DFT results

Formula & Space group & System & Method & Result \\
\hline
triclinic CsOsH$_{2}$Br$_{8}$ & P$\bar{1}$ & - & r2SCAN+rVV10 & heat capacity C$_{v}$ at 50 K 143 J/(mol K); heat capacity C$_{v}$ at 100 K 206 J/(mol K); heat capacity C$_{v}$ at 200 K 248 J/(mol K); heat capacity C$_{v}$ at 298 K 264 J/(mol K); heat capacity C$_{v}$ at 600 K 281 J/(mol K); heat capacity C$_{v}$ at 1000 K 289 J/(mol K) \\
orthorhombic CaCuPt$_{2}$O$_{6}$ & Cmmm & - & r2SCAN, quasi-harmonic to first order, at constant pressure, with the electrons' part, if any & C$_{p}$(300 K) from r2SCAN 187 J/(mol K) \\
monoclinic LiLu$_{2}$AgMg$_{8}$S$_{12}$ & C2 & element: Ag & r2SCAN, harmonic & first phonon band gap edge ratio from r2SCAN (upper/lower, 1 when there is no gap) 1.09; zero-point energy E$_{ZP}$ from r2SCAN phonons 38.6 meV atom⁻¹; phonon entropy at 298 K calculated with r2SCAN 682 J/(mol K); centroid of the Ag-projected phonon DOS calculated with r2SCAN 62 cm-1; ⟨F⟩_Ag (r²SCAN) 30 N/m; RMS displacement of Ag along one axis at 0 K (r2SCAN) 0.052 Å \\
orthorhombic La$_{2}$RuRh$_{4}$B$_{4}$ & Fmmm & - & r²SCAN & energy above the convex hull 0.0 meV atom⁻¹; cohesive energy (E$_{coh}$) 6.26 eV atom⁻¹; DOS at E$_{F}$ 0.15 per eV per atom; band-structure Sommerfeld coefficient γ$_{band}$ 3.7 mJ/(mol K²); density ρ 8.85 g/cc \\
orthorhombic HfZr$_{2}$Ni$_{4}$Ge$_{4}$ & Immm & -1% uniaxial strain along [100] & PBEsol+DMFT & linear specific heat coefficient γ 11.88 mJ/(mol K²) \\
monoclinic MgInF$_{5}$ & C2/c & - & r²SCAN & phonon entropy S$_{ph}$(50 K) 12.6 J/(mol K); phonon entropy S$_{ph}$(100 K) 46.2 J/(mol K); phonon entropy S$_{ph}$(200 K) 113.4 J/(mol K); phonon entropy S$_{ph}$(298 K) 167.3 J/(mol K); phonon entropy S$_{ph}$(600 K) 277.2 J/(mol K); phonon entropy S$_{ph}$(1000 K) 363.3 J/(mol K) \\
tetragonal Zr$_{5}$CoRu$_{4}$ & P4/mmm & - & r²SCAN & energy above the convex hull 6 meV atom⁻¹; cohesive energy (E$_{coh}$) 6.47 eV atom⁻¹; DOS at E$_{F}$ 0.35 per eV per atom; band-structure Sommerfeld coefficient γ$_{band}$ 8.2 mJ/(mol K²); density ρ 8.88 g/cc \\
hexagonal Nb$_{4}$GeC$_{2}$As & P$\bar{6}$m2 & - & r²SCAN & energy above the convex hull 3 meV atom⁻¹; cohesive energy (E$_{coh}$) 6.64 eV atom⁻¹; DOS at E$_{F}$ 0.34 per eV per atom; band-structure Sommerfeld coefficient γ$_{band}$ 6.40 mJ/(mol K²); density ρ 7.85 g/cc \\